r²SCAN predicts that FeMo3S4 [P-1] (T = 600 K) has a cubic forces at classical thermal displacements percent of harmonic of 19, a four phonon percent of heat carrying phonons scattering of 30 and a tunnelling percent of conductivity of 33.